First-principles data

DFT-PBEsol predicts that B₂Ru₃Y (P6/mmm) has a formation enthalpy of -0.48 eV/atom.
DFT-r2SCAN gives SScSe (P2₁) an orbital-resolved DOS at E_F for Sc 3d (eV⁻¹ per Sc atom) of 0.024, an orbital-resolved DOS at E_F for Se 4p (eV⁻¹ per Se atom) of 0.14 and an orbital-resolved DOS at E_F for S 3p (eV⁻¹ per S atom) of 0.008.
DFT-r2SCAN gives MnSe₄Zr₂ (C2/m) a formation enthalpy of -1.39 eV/atom.
DFT-r2SCAN predicts that Ca₅Ir₂Zn₅ (C2/m) has a width of the hyperbolic frequency range of 0.00 eV and an avg. Im ε_inter for λ from 800 to 2500 nm of 35.
r²SCAN+rVV10 gives As₂Ba₆P (P2₁/c) a formation enthalpy of -1.06 eV/atom.
DFT-PBEsol predicts that HgS₆SeZn₆ (R3m) has a formation enthalpy of -0.70 eV/atom.
r²SCAN+rVV10 with HSE06 band edges gives a bilayer with ZrSSe on top of Mo₀.₅W₀.₅Se₂ (remark: this method failed a lab check: barrier for holes) a valence band offset (Mo₀.₅W₀.₅Se₂ relative to ZrSSe) of 0.831 eV.
DFT-r2SCAN predicts that CaIr₂Sn₂ (Cmme) has a mean density of states in a window of roughly ±0.4 eV centred on E_F of 0.447 states/eV per atom.
DFT-r2SCAN gives the a-BeSiO₃/SiGe interface (remark: a learned potential made the glass; this method failed its lab check) a density of the insulating layer of 2.253 g cm⁻³ and a gate dielectric optical permittivity ε_opt of 2.289.
r²SCAN+rVV10 and r²SCAN predicts that PrRbTe₄ (P4/nbm) has a strongest IR peak position of 131 cm^-1, a maximum IR mode intensity of 368 km/mol, an infrared intensity sum of 486 km/mol and a maximum polar-mode LO frequency ω_LO of 172 cm^-1.
r²SCAN+DMFT at 600 K gives CuO₄Os (Cmmm) (double counting: following, kelvin: 600) a magnetic-ion PDOS normalized to the total DOS at the poorer DMFT gap edge (0 when the gap is absent or determined by a wide band) of 0.00 %.
DFT-r2SCAN predicts that the (0001) surface plane of FeN₂W (P6₃/mmc) (terminated by half a layer of Fe over N) has a γ_surf of 2.19 J/m².
PBEsol+DMFT at 600 K with a fixed double counting predicts that CoTe (P63/mmc) (double counting: fixed, kelvin: 600) has a magnetic-ion PDOS normalized to the total DOS at the poorer DMFT gap edge (0 when the gap is absent or determined by a wide band) of 0.00 % and a mean persistent Co moment (DMFT) of 0.70 μ_B.
r²SCAN shifted to the HSE06 gap predicts that Mg2ZrS4 (P4122) has a calculated onset–gap separation (E_onset − E_gap) of 0.49 eV, an E_onset (direct absorption, α = 10/μm) of 3.31 eV, an optical absorption coefficient for vertical transitions at a wavelength of 589 nm of 0.00 per μm and an ideal solar cell efficiency η (thickness L = 0.5 μm, direct absorption) of 6.0 %.
DFT-r2SCAN gives PtV₁₁ (Immm) a reflectivity (450 nm) of 54 %, a reflectivity (550 nm) of 55 %, a reflectivity (633 nm) of 59 % and a reflectivity (650 nm) of 60 %.
r²SCAN+rVV10 gives beta-Cl₂Mg (P3̄m1) (evaluated at temperature T = 600 K) a median mean free path of heat carriers of 7.1 nm, a median velocity of the phonons responsible for heat conduction of 3.2 km/s and a median phonon lifetime (heat-carrying modes) of 2.0 ps.
r²SCAN+U gives CaMo₂O₈Sc (I4̄) a hole mass parallel to the c-axis of 27 m₀.
revTPSS predicts that Ge₂MoSi₄Ti₂ (C222) has a mean density of states in a window of roughly ±0.2 eV centred on E_F of 0.293 states/eV per atom.
DFT (LDA) gives PuS (Pm3̄m) a single-crystal elastic constant C12 of 75.62 GPa, a single-crystal elastic constant C44 of 56.58 GPa, a maximum spin magnetic moment on a single atom of 5.393 μ_B, a VRH Poisson's ratio of 0.287, a longitudinal sound velocity v_l (polycrystalline) of 3.816 km/s and a transverse acoustic velocity v_T in polycrystalline form of 2.084 km/s.
DFT-r2SCAN predicts that NiPdAl2 (P4/mmm) has an orbital-resolved DOS at E_F for Ni 3d (eV⁻¹ per Ni atom) of 0.44, an orbital-resolved DOS at E_F for Pd 4d (eV⁻¹ per Pd atom) of 0.21 and an orbital-resolved DOS at E_F for Al 3p (eV⁻¹ per Al atom) of 0.26.
DFT-r2SCAN predicts that Cs4PaO2(CO3)3 (C2/c) has an rms displacement u_rms of C along [100] at T = 298 K of 0.151 Å, a r.m.s. amplitude of vibration of carbon parallel to the b axis at 298 K of 0.123 Å, a u_rms,∥c(C, 298 K) of 0.130 Å, an rms displacement u_rms of O along [100] at T = 298 K of 0.186 Å, a r.m.s. amplitude of vibration of oxygen parallel to the b axis at 298 K of 0.147 Å and a u_rms,∥c(O, 298 K) of 0.158 Å.
r²SCAN with HSE06 band edges gives Ba on Sr's site in Sr2Sn (Pnma) (site 4c at 0.02 0.25 0.18, in the growth that favours it most) a formation energy (charge 0, Fermi level at VBM) of 0.10 eV.
DFT-PBEsol predicts that Sc4Ru3Pd (I4/mmm) has a mean density of states in a window of roughly ±0.4 eV centred on E_F of 0.578 states/eV per atom.
r²SCAN shifted to the HSE06 gap predicts that FLaSe (P6₃/mmc) has a n_∞ of 2.37, an ε_inf of 5.59, an index of refraction at 589 nm of 2.51, a Δn(λ → ∞) of 0.090, a Δn at 589 nm of 0.115 and an E_onset (direct absorption, α = 1/μm) of 2.66 eV.
DFT-r2SCAN predicts that Y2WO6 (P42/mnm) (remark: without LO-TO splitting) has a highest-frequency Γ mode without LO–TO splitting of 842 cm^-1.
DFT-HSE06 predicts that Ce2Hf2O7 (Fd-3m) has a maximum absolute local magnetic moment on Ce (atomic-sphere integration) of 0.93 μ_B.
DFT-r2SCAN predicts that YPdBC (P4/nmm) has a DOS at the Fermi level of 0.19 per eV per atom.
r²SCAN0, Reuss's bound, as under hydrostatic pressure gives alunite (Al₃H₆KO₁₄S₂) a bulk modulus B of 57 GPa.
Boltzmann equation in r²SCAN, with Te's mass set to 16 gives BiGdTe (P4/nmm) (temperature: 300, grain: 50, mass of: Te, mass: 16.0) (remark: without scattering by electrons or spins; metallic, and in good metals electrons carry most of the heat; the lattice part leaves out scattering by electrons, so may be too high) a b-axis lattice thermal conductivity at room temperature (BTE, r2SCAN) with the atomic mass of one element changed of 5.85 W/m-K, a phonon thermal conductivity in the c direction at room temperature from the BTE with r2SCAN force constants and one element assigned a different mass of 1.44 W/m-K and an average lattice thermal conductivity at room temperature for a grain size of 50 nm (BTE, r2SCAN, atomic mass of one element modified) of 3.00 W/m-K.
HSE03 predicts that Al₃GaSc₂ (R3̄m) has a lowest q = 0 optical phonon frequency ν_opt (minus sign if imaginary) of 116.3 cm^-1.
DFT-r2SCAN gives Ge₂W (I4/mmm) (evaluated at temperature T = 300 K) a cubic anharmonic force as a percentage of the harmonic force at classical thermal displacements of 13, a percent of heat-carrying phonon scattering due to four-phonon processes of 10 and a Wigner coherence term as a percentage of total κ_L of 1.
DFT-PBEsol predicts that the (001) surface plane of BrCsO₄ (I4₁/amd) (film thickness 11.1 Å) has a calculated E_g of 3.45 eV.